Computed values

Crystal  Space group  System  Theory  Remark  Result
MgMnCu₄  F4̄3m  -  DFT (r2SCAN)  -  volume 13.5 Å³ per atom
Mg₅Zr₃  P4/mmm  -  DFT (r2SCAN)  -  colour CIELAB (L*) 92; colour CIELAB (a*) 0.00; colour CIELAB (b*) 4; colour CIELAB (C*) 4
tetragonal CdZnTe₂(100) [zincblende (110)] grown on perovskite YScO₃(100)  -  -  r2SCAN+rVV10  -  work of separation 0.54 J/m²; shortest distance across 2.22 Å; interface dipole 0.70 eV
CaAu2O4  I41/a  F on O's site  r2SCAN with HSE06 band edges  further charges may be stable  zero phonon line (hole capture at charge 0) 2.04 eV; relaxation energy (hole capture at charge 0) 0.66 eV; mean phonon energy (hole capture at charge 0) 40 meV; lower bound on the Huang Rhys factor (hole capture at charge 0) 16.5; classical barrier to nonradiative capture (hole capture at charge 0) 0.73 eV; emission peak if radiative (hole capture at charge 0) 1.39 eV
CuSn₂Sb₃(110) surface  Cc  terminated by Sb over Cu  r2SCAN+rVV10  -  work function 4.84 eV
CsLiPbSe₂  -  (001) surface slab, approximately 10 Å thick, indexed in the ordered unit cell, with Tl on the outermost Cs sites  DFT (r2SCAN)  -  electron affinity 3.40 eV
Nb₁₂RhPt₃  Pmmm  -  DFT (r2SCAN)  -  shear modulus 88.9 GPa; Young's modulus 234 GPa; Poisson ratio 0.32; density 10.9 g/cm³; hydrostatic bulk modulus 215 GPa; universal anisotropy index 0.55
bixbyite Dy₂O₃  -  P atom occupying an O lattice site  r2SCAN with HSE06 band edges  further charges may be stable  emission width at 300 K (hole capture at charge -1) 0.59 eV